r2SCAN gives GdVO4 (I41/amd) a unit cell volume of 330.0 Å³ and a number of atoms in the cell of 24.
CHGNet 0.3.0 (machine-learned potential) gives FeNi3 (I4/mmm, No. 139) a conventional cell volume of 87.61 Å³, a number of formula units Z of 2 and a volume per atom of 10.95 Å³.
EAM (force field) predicts that CoNi4 (I4/m, No. 87) has a cell volume (Z = 2) of 109.5 Å³ and a volume per atom of 10.95 Å³.
r2SCAN+U+rVV10 predicts that As3BrMn2O6 (P2/c, No. 13) has a unit cell volume (48 atoms) of 767.0 Å³.